r2SCAN meta-GGA run on La3Ir2PdSn3 (P-62m) finished: La-site V_zz = -9.91 ×10²¹ V/m², magnitude of the La quadrupole coupling constant = 49.4 MHz, maximum lanthanum nuclear quadrupole resonance (NQR) frequency = 10.5 MHz, Pd quadrupolar asymmetry parameter η_Q = 0.00
r2SCAN meta-GGA run on Nb5Mn (P4/mmm) finished: net magnetic moment μ = 0.21 μB per atom
r2SCAN+SOC run on TiPtSi (Pnma, No. 62), free holes (remark: The undoped crystal's own electrons and holes change the coefficient by 10 μV/K or more up to 10²¹ per cm³ at 300 K, up to 10²¹ at 600 K and up to 10²¹ at 900 K, and the second set's often at heavier doping and lower temperature too. Those values hang on the overlap, and on giving electrons and holes the same relaxation time. HSE06 gives these bands no gap) finished: maximum power factor divided by relaxation time at 300 K = 10 ×10¹⁰ W/(m K² s), maximum power factor divided by relaxation time at 600 K = 11 ×10¹⁰ W/(m K² s), maximum power factor divided by relaxation time at 900 K = 5.7 ×10¹⁰ W/(m K² s)
HSE06 hybrid DFT run on monoclinic HfO2 (P21/c), Ca on Hf's site next to In on Hf's site (remark: the host may rearrange around Ca_Hf–In_Hf(-1)) finished: (−1/−3) charge transition level above the VBM = 1.67 eV, (−1/−3) charge transition level below the CBM = 4.02 eV